Calculated properties

MnSn2SbSe5 [No. 36] by r2SCAN+rVV10 shifted to the HSE06 gap -> zero-frequency electronic refractive index 4.48, electronic contribution to the dielectric constant 20.1, refractive index n (λ = 589 nm) 4.49, long-wavelength birefringence 0.108, Δn at 589 nm 0.593, energy at which direct absorption first reaches 1 per micrometre 0.39 eV
TlC3H2S [P-1] by r2SCAN shifted to the HSE06 gap -> zero-frequency electronic refractive index 2.37, electronic contribution to the dielectric constant 5.61, refractive index n (λ = 589 nm) 2.62, long-wavelength birefringence 0.261, Δn at 589 nm 0.356, energy at which direct absorption first reaches 1 per micrometre 2.55 eV